Calculated properties

- SnPbS2 (tin lead sulfide) [No. 164]: HISS+SOC electronic density of states near the Fermi level (within about 0.4 eV) 0.058 states/eV per atom
- Mg2Te3O8 [No. 15]: derived from HSE06, and from the study of self-trapping (r2SCAN, with the carrier's self-interaction removed), with any spin-orbit correction calculated band gap (including any spin-orbit correction) minus the self-trapped electron level depth 1.71 eV